Q: What does r²SCAN+rVV10 give for hexagonal LiY₃SiSe₇ (P6₃, #173) (remark: without LO-TO splitting)?
A: The highest zone-center phonon is 446 cm-1.